DFT results

B<sub>2</sub>O<sub>3</sub> (Cc) was studied in r2SCAN+rVV10, where its unit cell volume (Z = 8) equals 574.4 Å³ and its volume per atom equals 14.36 Å³. Within DFT (PBE), B2 ScAg (Pm-3m) is found to have a unit cell volume of 40.65 Å³ and a number of formula units Z of 1. Within SevenNet-l3i5 (machine-learned potential), the palladium platinum nickel silicide Pd<sub>3</sub>Pt<sub>2</sub>NiSi<sub>3</sub> (Pm) is found to have a unit cell volume of 126.3 Å³ and a number of atoms in the cell of 9. Within r2SCAN meta-GGA, Pd<sub>3</sub>Ag<sub>2</sub>Au<sub>3</sub> intermetallic (Immm) is found to have a unit cell volume of 262.2 Å³ and a number of atoms in the cell of 16. Within MACE-MPA-0 (machine-learned potential), the magnesium titanium fluoride MgTiF<sub>6</sub> (Fm-3m) is found to have a unit cell volume of 475.7 Å³, a number of atoms in the cell of 32 and a volume per atom of 14.87 Å³. B-type Lu<sub>2</sub>Si<sub>2</sub>O<sub>7</sub> was studied in r2SCAN meta-GGA, where its unit cell volume equals 507.3 Å³ and its number of formula units Z equals 4. LaCrO3 (R-3c) was studied in WC (remark: not the ground state), where its unit cell volume (hexagonal axes, Z = 6) equals 347.0 Å³. MnP-type MoAs was studied in HSEsol, where its unit cell volume equals 124.5 Å³ and its number of formula units Z equals 4. As (P6<sub>3</sub>/mmc) was studied in r2SCAN+D3(BJ), where its unit cell volume equals 39.87 Å³, its number of atoms in the cell equals 2 and its volume per atom equals 19.93 Å³. the potassium zirconium sulfide K<sub>2</sub>ZrS<sub>3</sub> (C2/c) was studied in r2SCAN+rVV10, where its unit cell volume (24 atoms) equals 680.9 Å³ and its volume per atom equals 28.37 Å³. Sr<sub>2</sub>HfGeO<sub>6</sub> (Fm-3m) was studied in PBEsol+U, where its unit cell volume equals 490.3 Å³ and its number of formula units Z equals 4. wurtzite GaN was studied in RPBE, where its unit cell volume (4 atoms) equals 48.02 Å³. Ti2Ru4NiAl3 (P4mm) was studied in DFT (PBEsol), where its unit cell volume equals 134.1 Å³ and its number of atoms in the cell equals 10. Within DFT (PBEsol), the magnesium zinc sulfide Mg<sub>2</sub>ZnS<sub>3</sub> (P-3m1) is found to have a unit cell volume of 101.1 Å³ and a number of formula units Z of 1. Within DFT (PBEsol), RbLiH<sub>2</sub>Cl<sub>4</sub> (I422) is found to have a unit cell volume of 350.6 Å³, a number of formula units Z of 2 and a volume per atom of 21.91 Å³. SrPtCu<sub>4</sub> intermetallic (P-6m2) was studied in r2SCAN meta-GGA, where its unit cell volume equals 97.38 Å³ and its number of atoms in the cell equals 6.